Simulation summary

formula & space group & theory & result \\
\hline
Na2PdPb & C2/m & r²SCAN & cell volume V (Z = 4) 408.6 Å³ \\
CuAlTe2 & R3m & MACE-MPA-0 (machine-learned potential) & cell volume V (hexagonal axes, Z = 3) 338.5 Å³ \\